[HSE06] hafnium(IV) oxide (HfO2), migration of the La interstitial, polar orthorhombic, +3 charge state (remark: In r2SCAN a form with the displaced host atom further from the guest, or the host further rearranged, lies up to 0.3 eV below the lowest compact form; The r2SCAN search in 96 sites also met a path whose top is at only about 2.9 eV; r2SCAN's value in the smaller cell, where this and the later corrections are taken, differs from the larger cell's by 0.22 eV; this method missed its lab check): diffusion barrier along [0 0 1] = 3.33 eV